Calculated properties

According to GGA-PBEsol, a tetragonal Ti2TaMn(110) slab (space group P4/mmm) (film 4.2 angstroms in thickness) has a surface formation energy of 2.3 J m⁻².

At the r²SCAN+rVV10 level, an orthorhombic Ir2SnSb(100) slab (space group Pmc21) shows a surface formation energy of 1.9 J m⁻².

At the r²SCAN level, a NbMn2 Laves phase(0001) slab shows a surface formation energy of 2.6 J m⁻².

At the MACE-MPA-0 (machine-learned potential) level, a monoclinic Cs2Li3Br5(010) slab (space group C2/m) (film 8.7 angstroms in thickness) shows a surface formation energy of 0.1 J m⁻².